Calculations on ScIrGa₂ in P2₁/m, No. 11 with r²SCAN yield a reflectance (450 nm) of 47 %, a reflectance (550 nm) of 50 %, a reflectance (633 nm) of 59 % and a reflectance (650 nm) of 59 %.
Calculations on amorphous aluminum yttrium titanium oxide (Y/(Al+Y+Ti) = 0.15, Ti/(Al+Y+Ti) = 0.11) with r²SCAN+rVV10 (remark: a learned potential made the glass) yield a mean Born charge (Al) of 2.85 e, a mean Born charge (O) of -2.02 e, a mean Born charge (Ti) of 4.32 e and a mean Born charge (Y) of 3.69 e.
With r²SCAN+rVV10, we obtain for Rb₂NaScBr₆ in I4/m, No. 87 a nearest neighbours (Sc–Br) of 2.63 Å, a nearest neighbours (Na–Br) of 2.84 Å and a nearest neighbours (Rb–Br) of 3.48 Å.
Calculations on Na₃LiCoTeO₆ in C2, No. 5 with r²SCAN+U yield a calculated least direct gap of 2.70 eV and a calculated band gap with spin-orbit coupling of 2.64 eV.